Simulation summary

[r2SCAN] orthorhombic calcium copper oxide (Ca2Cu2O5) (Pna21, no. 33): bulk/shear modulus ratio = 1.88, longitudinal wave speed c_L = 5.39 km s⁻¹, shear sound velocity = 3.00 km s⁻¹, v_m = 3.35 km s⁻¹, θ_D = 425 K, glass limit of κ_lat = 1.2 W/m-K
[r2SCAN] hexagonal vanadium nickel phosphide (VNiP) (P-62m, no. 189) (remark: metallic, and in good metals electrons carry most of the heat): bulk/shear modulus ratio = 1.68, longitudinal wave speed c_L = 6.96 km s⁻¹, shear sound velocity = 4.01 km s⁻¹, v_m = 4.45 km s⁻¹, θ_D = 583 K, glass limit of κ_lat = 1.6 W/m-K
[r2SCAN] VCoRhGa (F-43m) (remark: metallic, and in good metals electrons carry most of the heat): bulk/shear modulus ratio = 2.66, longitudinal wave speed c_L = 5.92 km s⁻¹, shear sound velocity = 2.96 km s⁻¹, v_m = 3.32 km s⁻¹, θ_D = 422 K, glass limit of κ_lat = 1.2 W/m-K
[r2SCAN] rhombohedral ZnGeAsP (R3m, no. 160) (remark: metallic, and in good metals electrons carry most of the heat): bulk/shear modulus ratio = 1.64, longitudinal wave speed c_L = 5.16 km s⁻¹, shear sound velocity = 2.99 km s⁻¹, v_m = 3.32 km s⁻¹, θ_D = 356 K, glass limit of κ_lat = 0.80 W/m-K
[r2SCAN] monoclinic calcium silver bismuth sulfide (CaAgBiS3) (P21/m, no. 11): bulk/shear modulus ratio = 2.27, longitudinal wave speed c_L = 3.77 km s⁻¹, shear sound velocity = 1.99 km s⁻¹, v_m = 2.22 km s⁻¹, θ_D = 231 K, glass limit of κ_lat = 0.53 W/m-K
[r2SCAN] Ti3Ge (Pm-3n) (remark: metallic, and in good metals electrons carry most of the heat): bulk/shear modulus ratio = 1.88, longitudinal wave speed c_L = 6.26 km s⁻¹, shear sound velocity = 3.49 km s⁻¹, v_m = 3.88 km s⁻¹, θ_D = 459 K, glass limit of κ_lat = 1.2 W/m-K
[r2SCAN] monoclinic tantalum niobium carbide (Ta3NbC) (C2/m, no. 12) (remark: metallic, and in good metals electrons carry most of the heat): bulk/shear modulus ratio = 2.58, longitudinal wave speed c_L = 4.91 km s⁻¹, shear sound velocity = 2.48 km s⁻¹, v_m = 2.78 km s⁻¹, θ_D = 331 K, glass limit of κ_lat = 0.88 W/m-K
[r²SCAN+rVV10] monoclinic benzene chromium tricarbonyl (C9H6CrO3) (P21/m, no. 11): bulk/shear modulus ratio = 2.16, longitudinal wave speed c_L = 3.41 km s⁻¹, shear sound velocity = 1.83 km s⁻¹, v_m = 2.04 km s⁻¹, θ_D = 277 K, glass limit of κ_lat = 0.82 W/m-K
[r2SCAN] tetragonal nickel aluminum antimonide (Ni5AlSb) (P4/mmm, no. 123) (remark: metallic, and in good metals electrons carry most of the heat): bulk/shear modulus ratio = 2.48, longitudinal wave speed c_L = 5.64 km s⁻¹, shear sound velocity = 2.89 km s⁻¹, v_m = 3.24 km s⁻¹, θ_D = 411 K, glass limit of κ_lat = 1.2 W/m-K
[r2SCAN] Ba2NiN2 (I4/mmm): bulk/shear modulus ratio = 2.45, longitudinal wave speed c_L = 4.22 km s⁻¹, shear sound velocity = 2.17 km s⁻¹, v_m = 2.43 km s⁻¹, θ_D = 261 K, glass limit of κ_lat = 0.62 W/m-K
[r²SCAN+rVV10] Sc3SbTe2 (C2/c) (remark: metallic, and in good metals electrons carry most of the heat): bulk/shear modulus ratio = 1.81, longitudinal wave speed c_L = 4.63 km s⁻¹, shear sound velocity = 2.61 km s⁻¹, v_m = 2.91 km s⁻¹, θ_D = 295 K, glass limit of κ_lat = 0.64 W/m-K
[r2SCAN] Nb4Ir3Pt (P2/m) (remark: metallic, and in good metals electrons carry most of the heat): bulk/shear modulus ratio = 2.40, longitudinal wave speed c_L = 5.27 km s⁻¹, shear sound velocity = 2.73 km s⁻¹, v_m = 3.05 km s⁻¹, θ_D = 361 K, glass limit of κ_lat = 0.94 W/m-K
[r²SCAN+rVV10] trigonal Ce2H2BrCl3 (P3m1, no. 156): bulk/shear modulus ratio = 1.56, longitudinal wave speed c_L = 3.42 km s⁻¹, shear sound velocity = 2.01 km s⁻¹, v_m = 2.23 km s⁻¹, θ_D = 235 K, glass limit of κ_lat = 0.52 W/m-K
[r²SCAN+rVV10] tetragonal K4SiS4 (P42/nmc, no. 137): bulk/shear modulus ratio = 2.35, longitudinal wave speed c_L = 4.41 km s⁻¹, shear sound velocity = 2.30 km s⁻¹, v_m = 2.57 km s⁻¹, θ_D = 253 K, glass limit of κ_lat = 0.55 W/m-K
[r2SCAN] Ti4BBi2 (I4/m) (remark: metallic, and in good metals electrons carry most of the heat): bulk/shear modulus ratio = 1.64, longitudinal wave speed c_L = 4.41 km s⁻¹, shear sound velocity = 2.56 km s⁻¹, v_m = 2.84 km s⁻¹, θ_D = 319 K, glass limit of κ_lat = 0.76 W/m-K
[r2SCAN] tetragonal Ag2FeGeS4 (I-42m, no. 121): bulk/shear modulus ratio = 3.30, longitudinal wave speed c_L = 4.47 km s⁻¹, shear sound velocity = 2.08 km s⁻¹, v_m = 2.34 km s⁻¹, θ_D = 251 K, glass limit of κ_lat = 0.62 W/m-K
[r2SCAN] LaCo6Si6 (P6/mmm) (remark: metallic, and in good metals electrons carry most of the heat): bulk/shear modulus ratio = 1.72, longitudinal wave speed c_L = 6.99 km s⁻¹, shear sound velocity = 4.00 km s⁻¹, v_m = 4.44 km s⁻¹, θ_D = 568 K, glass limit of κ_lat = 1.5 W/m-K
[r2SCAN] tetragonal Ta3Cr intermetallic (P4/mmm, no. 123) (remark: metallic, and in good metals electrons carry most of the heat): bulk/shear modulus ratio = 3.38, longitudinal wave speed c_L = 4.32 km s⁻¹, shear sound velocity = 1.99 km s⁻¹, v_m = 2.24 km s⁻¹, θ_D = 263 K, glass limit of κ_lat = 0.71 W/m-K
[r²SCAN+U] triclinic SrCa7Mn7TiO23 (P1, no. 1) (remark: metallic, and in good metals electrons carry most of the heat): bulk/shear modulus ratio = 1.99, longitudinal wave speed c_L = 7.90 km s⁻¹, shear sound velocity = 4.33 km s⁻¹, v_m = 4.83 km s⁻¹, θ_D = 647 K, glass limit of κ_lat = 1.9 W/m-K
[r2SCAN] orthorhombic ZrVCr intermetallic (Imma, no. 74) (remark: metallic, and in good metals electrons carry most of the heat): bulk/shear modulus ratio = 4.15, longitudinal wave speed c_L = 4.51 km s⁻¹, shear sound velocity = 1.93 km s⁻¹, v_m = 2.18 km s⁻¹, θ_D = 255 K, glass limit of κ_lat = 0.72 W/m-K
[r²SCAN+U] tetragonal barium manganese oxide (Ba2MnO4) (I4/mmm, no. 139): bulk/shear modulus ratio = 1.92, longitudinal wave speed c_L = 5.37 km s⁻¹, shear sound velocity = 2.98 km s⁻¹, v_m = 3.32 km s⁻¹, θ_D = 404 K, glass limit of κ_lat = 1.1 W/m-K
[r²SCAN+U] NiTiO3 (P1): bulk/shear modulus ratio = 2.22, longitudinal wave speed c_L = 7.93 km s⁻¹, shear sound velocity = 4.21 km s⁻¹, v_m = 4.70 km s⁻¹, θ_D = 647 K, glass limit of κ_lat = 1.9 W/m-K
[r²SCAN+rVV10] monoclinic LiGa(NH2)4 (P21/c, no. 14): bulk/shear modulus ratio = 1.81, longitudinal wave speed c_L = 4.06 km s⁻¹, shear sound velocity = 2.29 km s⁻¹, v_m = 2.55 km s⁻¹, θ_D = 374 K, glass limit of κ_lat = 1.2 W/m-K
[r2SCAN] monoclinic NiCu intermetallic (Cm, no. 8) (remark: metallic, and in good metals electrons carry most of the heat): bulk/shear modulus ratio = 2.70, longitudinal wave speed c_L = 5.50 km s⁻¹, shear sound velocity = 2.74 km s⁻¹, v_m = 3.07 km s⁻¹, θ_D = 412 K, glass limit of κ_lat = 1.2 W/m-K